Pd5ZnAs (P4/mmm), on the lattice of Pd5ZnP
functional: AM05
electronic DOS in a window of about ±0.2 eV centered on the Fermi energy: 0.402 states/eV per atom